First-principles data

orthorhombic Ta2WB4 in Immm, #71 | DFT (PBE) | unit cell volume 143.2 Å³ | number of formula units Z 2
tetragonal V4Pd5 in I4/mmm, #139 | r2SCAN meta-GGA | volume of the conventional unit cell 259.9 Å³ | number of atoms in the cell 18
tetragonal Li4Cl3Br in P4/mmm, #123 | SevenNet-0 (machine-learned potential) | cell volume 145.3 Å³ | number of formula units Z 1
tetragonal Ti3Mo4 in I4/mmm, #139 | EAM (force field) | unit-cell volume (14 atoms) 227.7 Å³
triclinic RbHSe (rubidium hydrogen selenide) in P-1, #2 | AM05 | unit cell volume 180.5 Å³ | number of atoms in the cell 6
rhombohedral NiZrW3O12 in R-3, #148 | HSE06 hybrid DFT | unit-cell volume (hexagonal axes) 1919 Å³ | number of atoms in the cell 102
tetragonal Hf4RhZn in P4/mmm, #123 | r2SCAN meta-GGA | cell volume 114.3 Å³ | number of formula units Z 1
orthorhombic Sc2MnCuSi4 in Amm2, #38 | DFT (PBEsol) | unit-cell volume 226.8 Å³ | number of atoms in the cell 16